Within r2SCAN, trigonal Rh3Zn2Ga (space group P-3m1) is found to have a 4d-projected local density of states at the Fermi level per eV per rhodium atom of 0.48, a 3d-projected local density of states at the Fermi level per eV per zinc atom of 0.018, a 4s-projected local density of states at the Fermi level per eV per gallium atom of 0.033 and a 4p-projected local density of states at the Fermi level per eV per gallium atom of 0.16.

Within r²SCAN shifted to the HSE06 gap, Li2HfTiRh2Ge2 (space group P-4m2) is found to have a calculated optical absorption onset relative to E_g of 0.35 eV, a direct absorption edge (α = 10 μm⁻¹) of 2.37 eV, a direct optical absorption coefficient α at λ = 589 nm of 0.00 per μm and an ideal PCE at 0.5 μm absorber thickness (direct transitions only) of 15.0 %.

Within MACE-MPA-0 (machine-learned potential), rhombohedral Na2CuSnCl6 (space group R3) (at 1 GPa) is found to have a mean atomic volume of 24.3 Å³/atom.

Within HSE06, B on Al's site in amorphous HfAl2O5 (mean over sites) (remark: this method missed its lab check; a learned potential made the glass; only 2 of 6 sites gave a value) is found to have a vertical defect level above E_v, charge state +1 to 0 of 2.47 eV and a vertical charge transition level below the CBM, charge +1 to 0 of 3.39 eV.

Within r2SCAN, tetragonal LaPd2GaSi (space group P4/nmm) is found to have an elastic constant C11 of 175 GPa, an elastic constant C12 of 70.5 GPa, an elastic constant C13 of 109 GPa, an elastic constant C33 of 150 GPa, an elastic constant C44 of 52.0 GPa and an elastic constant C66 of 19.6 GPa.

Within HSE06, monoclinic NaMnIBr2 (space group P21/m) is found to have a calculated bandgap energy of 3.84 eV.

Within r²SCAN+U shifted to the HSE06 gap, triclinic NiV3O8 (space group P1) is found to have a refractive index at 589 nm in a direction 25° from the a axis of 2.47, an index of refraction at 589 nm for light polarized 23° from the c-axis of 2.62 and a real part of the refractive index at 589 nm with the electric field 22° off the b axis of 2.97.

hexagonal Sc6VTe2 (space group P-62m) was studied in r2SCAN, where its elastic constant C11 equals 115 GPa, its elastic constant C12 equals 49.2 GPa, its elastic constant C13 equals 40.4 GPa, its elastic constant C33 equals 90.7 GPa and its elastic constant C44 equals 53.7 GPa.

Within PBE0, a defect pair of Hf-site Sr and Hf-site Ta in m-HfO2 is found to have a charge-state transition level (−1/0) referenced to the VBM of 1.31 eV and a charge-state transition level (−2/−1) referenced to the VBM of 5.39 eV.

I4/mmm ZrAl3(001) on F-43m BN(100) was studied in r²SCAN+rVV10, where its shortest distance across the interface equals 1.89 Å and its dipole potential step across the interface equals -2.22 eV.

The (001) surface of monoclinic ZrNbCo2 (space group P21/m) (outermost layer Zr, subsurface Co) was studied in r2SCAN, where its direction-averaged surface stress (tensile positive) equals 2.0 N/m.

Within r²SCAN+rVV10, triclinic C17H10Br2O4S (space group P-1) is found to have a S-site V_zz of -1.58 ×10²¹ V/m², an EFG asymmetry parameter η at the S site of 0.43, an absolute value of eQV_zz/h at the sulfur nucleus of 2.66 MHz and a highest-frequency S NQR line of 1.37 MHz.